* MoCrNiIr (Pmmm): r2SCAN states at the Fermi level 0.50 per eV per atom
* TaCoNi6 (P4/mmm): r2SCAN states at the Fermi level 0.74 per eV per atom
* HoPo (Fm-3m): r²SCAN+rVV10 states at the Fermi level 0.64 per eV per atom
* Bi2La7SbN2 (I4/mmm): r²SCAN+rVV10 states at the Fermi level 0.80 per eV per atom
* Fe4CaSr3O12 (P4/mmm): r²SCAN+U states at the Fermi level 0.11 per eV per atom
* CuFe2P3O12 (C2/c): r²SCAN+U states at the Fermi level 0.26 per eV per atom
* La2RhAu3 (Pmm2): r2SCAN states at the Fermi level 0.54 per eV per atom
* Hf2TiNiCu2Al3 (Amm2): r2SCAN states at the Fermi level 0.42 per eV per atom
* Al4AuCa (Cmcm): r2SCAN states at the Fermi level 0.24 per eV per atom
* Pd3ZrSc (C2/m): r2SCAN states at the Fermi level 0.49 per eV per atom
* Y3Ir3Al (Cmcm): r2SCAN states at the Fermi level 0.53 per eV per atom
* GaPd2La2 (Immm): r2SCAN states at the Fermi level 0.67 per eV per atom